When the Pd$_{5}$Ni$_{2}$(107) surface (space group I4/mmm) (terminated by NiPd$_{2}$ over Pd) is calculated with r²SCAN, the outward displacement of the outermost Pd atoms relative to the slab centre is -0.01 angstrom and the outward displacement of the outermost Ni atoms relative to the slab centre is -0.17 angstrom. When the (001) surface of IrP3O9 (space group P-1) (ending in half a plane of Ir over O) is calculated with r²SCAN, the outward displacement of the outermost Ir atoms relative to the slab centre is -0.47 angstrom. We ran r²SCAN on the Bi$_{2}$Mg$_{6}$PN(110) surface (space group Fm-3m) (terminated by 2 Mg over Mg$_{2}$Bi$_{2}$PN) and found that its outward displacement of the outermost Mg atoms relative to the slab centre is -0.42 angstrom. When the GaCuHf(10-10) surface (space group P6$_{3}$/mmc) (terminated by CuGa over 2 Hf) is calculated with r²SCAN, the outward displacement of the outermost Cu atoms relative to the slab centre is -0.03 angstrom and the outward displacement of the outermost Ga atoms relative to the slab centre is 0.07 angstrom. We ran r²SCAN on the (10-1) surface of CaP7 (space group P21/c) (ending in Ca over 2 P) and found that its outward displacement of the outermost Ca atoms relative to the slab centre is -0.51 angstrom. When the AlLaBaO$_{4}$(001) surface (space group P2$_{1}$2$_{1}$2$_{1}$) (terminated by La over O) is calculated with r²SCAN, the outward displacement of the outermost La atoms relative to the slab centre is -0.28 angstrom. When the La$_{3}$P$_{2}$Te(10-12) surface (space group P-3m1) (terminated by La over LaP$_{2}$Te) is calculated with r2SCAN+rVV10, the outward displacement of the outermost La atoms relative to the slab centre is -0.14 angstrom. We ran r²SCAN on the (101) surface of CaCu2F8 (space group I422) (ending in F over F) and found that its outward displacement of the outermost F atoms relative to the slab centre is -0.29 angstrom.